Calculated properties

Formula & Symmetry & Method & Remark & Highest optical phonon frequency at Γ [1/cm] \\
\hline
CuSrF4 & Cmc2_1, no. 36 & r2SCAN & without LO-TO splitting & 531 \\